HfCu2Au2 [#166]
functional: r²SCAN
Hf 5d PDOS per atom integrated over occupied states: 3.2
centre of gravity of the occupied Hf 5d states with respect to the Fermi energy: -3.04 eV
Cu 3d PDOS per atom integrated over occupied states: 9.7
centre of gravity of the occupied Cu 3d states with respect to the Fermi energy: -3.15 eV
Au 5d PDOS per atom integrated over occupied states: 9.6
centre of gravity of the occupied Au 5d states with respect to the Fermi energy: -5.30 eV

enstatite (magnesium metasilicate)
functional: r²SCAN
calculated density: 3.21 g/cm³
decomposition energy ΔEd (compound minus competing phases): -6 meV per atom
E_coh per atom: 6.05 eV atom⁻¹
expt.: density 3190 kg/m³ (enstatite)

LiLaSb2 [P4/nmm]
functional: r2SCAN+rVV10
principal EFG component Vzz at the Li site: -0.01 ×10²¹ V/m²
principal EFG component Vzz at the La site: 7.30 ×10²¹ V/m²
asymmetry parameter of the electric field gradient at La: 0.00
magnitude of e²qQ/h at the La site: 36.3 MHz
highest nuclear quadrupole resonance frequency of lanthanum: 7.79 MHz

NbNiC [#123]
functional: GGA-PBEsol
remark: the magnetic order is undecided
magnetic moment: 0.0 μB per atom

amorphous Si69Ca31 oxide
functional: r2SCAN with HSE06's shift
remark: a learned potential made the glass
computed Tauc gap energy ET: 6.402 eV
optical constant n at 633 nm: 1.555

FeNiSb4 [P21/c]
functional: r²SCAN
compression modulus: 87 GPa

Mo3N2 [R-3m]
functional: r²SCAN
interband contribution to ε2 at 0.5 eV: 50
interband contribution to ε2 at 0.75 eV: 43
interband contribution to ε2 at 1 eV: 39
interband contribution to ε2 at 1.25 eV: 28
interband contribution to ε2 at 1.5 eV: 19
interband contribution to ε2 at 2 eV: 17

BaPt4As6 [#15]
functional: r²SCAN
wavenumber of the most intense infrared band: 172 cm⁻¹
infrared intensity IIR of the strongest IR-active phonon: 167 km/mol
IR intensity summed over all modes: 1465 km/mol
maximum polar-mode LO frequency ωLO: 267 cm⁻¹

tetragonal IrO2(110)/orthorhombic Cu2CdSiS4(110)
functional: r2SCAN+rVV10
remark: this method failed a lab check: work of separation
W_sep: 1.05 J/m^2

YCuS2 [#62], Cr on the Cu site (CrCu), under the most favorable growth conditions for the defect
functional: r2SCAN with HSE06 band edges
E_form (EF at midgap): 1.69 eV

osmium digermanide [#12], negative charge carriers (e⁻)
functional: r2SCAN + SOC
remark: The undoped crystal's own electrons and holes change the coefficient by 10 μV/K or more up to 10²⁰ per cm³ at 300 K, up to 10²⁰ at 600 K and up to 10²¹ at 900 K, and the second set's often at heavier doping and lower temperature too. Those values, of which some even have their sign reversed, hang on the overlap, and on giving electrons and holes the same relaxation time. HSE06 gives these bands a gap of 0.22 eV
S at carrier concentration 1e+18 cm⁻³ and T = 600 K: 45 μV/K
S at carrier concentration 1e+19 cm⁻³ and T = 600 K: 42 μV/K
S at carrier concentration 1e+20 cm⁻³ and T = 600 K: 12 μV/K
S at carrier concentration 1e+21 cm⁻³ and T = 600 K: -87 μV/K

hexagonal BN(0001)/trigonal Mg4Ta2O9(0001) interface
functional: r2SCAN+rVV10 with HSE06 band edges
Ev(BN) - Ev(Mg4Ta2O9): -1.16 eV
Ec(BN) - Ec(Mg4Ta2O9): -1.53 eV

alpha-aluminum(III) oxide [#167], In on the Al site (InAl), under the most favorable growth conditions for the defect
functional: r2SCAN with HSE06 band edges
E_form at the VBM (q = 0): 1.56 eV
E_form at the VBM (q = -1): 9.09 eV
E_form at the VBM (q = -2): 16.63 eV

2-manganese tetraphosphide, under biaxial strain of +2% in the (010) plane, other dimensions fixed
functional: r²SCAN
lowest q = 0 optical phonon frequency ν_opt (minus sign if imaginary): 173.3 cm⁻¹

SrCrF4 [#140], neutral Cr on the Sr site (CrSr), 24-site supercell, all Δμ = 0 relative to the elemental phases
functional: GGA-PBEsol
defect formation energy: 6.7 eV

ordered Ga0.25Al0.75N [#6], vacancy on the N sublattice (VN), 1a site, fractional coordinates 0.88, 0, 0.34, growth limit where the defect forms most readily
functional: r2SCAN with HSE06 band edges
remark: further charges may be stable
E_form at the VBM (q = +3): -0.97 eV
E_form at the VBM (q = +2): -0.31 eV
E_form at the VBM (q = +1): 0.51 eV
E_form at the VBM (q = 0): 4.41 eV
E_form at the VBM (q = -1): 8.88 eV
E_form at the VBM (q = -2): 13.98 eV

Ti5MoPd4 [#123]
functional: r²SCAN
Ti 3d PDOS per atom integrated over occupied states: 2.8
centre of gravity of the occupied Ti 3d states with respect to the Fermi energy: -1.98 eV
Mo 4d PDOS per atom integrated over occupied states: 5.5
centre of gravity of the occupied Mo 4d states with respect to the Fermi energy: -1.78 eV
Pd 4d PDOS per atom integrated over occupied states: 9.2
centre of gravity of the occupied Pd 4d states with respect to the Fermi energy: -4.08 eV

CaGdCuTeSe2 [#63]
functional: r2SCAN+rVV10
closest Cu–Se contact distance: 2.44 Å
closest Cu–Te contact distance: 2.62 Å
closest Gd–Se contact distance: 2.88 Å
closest Ca–Se contact distance: 3.01 Å

La2FeIn8 [P4/mmm]
functional: r²SCAN
fractional change in magnetic moment per fractional change in volume: 0.67
bulk modulus: 57.3 GPa

La2Pd12Si7 [#147]
functional: r²SCAN
L* (CIELAB colour): 76
CIELAB a*: 1
CIELAB b* (+ yellow, − blue): 4
CIELAB chroma C*: 4

Ra2UO4 [#55]
functional: r2SCAN+U
c-axis hole effective mass: 2.5 m0

ScSbSe3 [#160]
functional: r2SCAN and r2SCAN+rVV10
largest electro-optic tensor element rij: 18.8 pm/V
maximum n³r: 849 pm/V
maximum electro-optic figure of merit n³r/ε (ε along the field): 40.6 pm/V

BaAg2MgV2O8 [#147], vacancy on the vanadium sublattice (v_{V})
functional: r2SCAN with HSE06 band edges
(3−/4−) transition level above the valence band: 2.95 eV
(3−/4−) transition level below the conduction band: 1.48 eV
(4−/5−) transition level above the valence band: 4.00 eV
(4−/5−) transition level below the conduction band: 0.43 eV

Ag2CdSiO4 [#82], hole transport
functional: HSE06 + SOC
maximum PF/τ at 300 K: 4.8 ×10¹⁰ W/(m K² s)
maximum PF/τ at 600 K: 12 ×10¹⁰ W/(m K² s)
maximum PF/τ at 900 K: 19 ×10¹⁰ W/(m K² s)